Calculated properties

KNa₂CrF₆ in P2₁/c by r²SCAN+U => theoretical band gap 4.26 eV
C₁₀H₁₀Na₂O₈S₂ in P2₁/c by r²SCAN+rVV10 => theoretical band gap 3.06 eV
Mo₉Ge in P4/mmm by DFT (r2SCAN) => theoretical band gap 0.00 eV
Ca8SnBi5 in I-4 by r²SCAN+rVV10 => theoretical band gap 0.00 eV